orthorhombic KBiTi₂O₆ in Amm2, orthorhombic by r²SCAN → unit-cell volume (20 atoms) 246.6 Å³
delafossite CuAlO₂ in R-3m, rhombohedral by LDA → unit-cell volume (hexagonal axes, 12 atoms) 115.6 Å³
monoclinic KAgGaAlO₄ in P2₁, monoclinic by r2SCAN+rVV10 → unit-cell volume (Z = 2) 220.0 Å³
Ba2ZnBi2 in Ibam by r2SCAN+rVV10 → unit-cell volume 744.4 Å³, number of atoms in the cell 20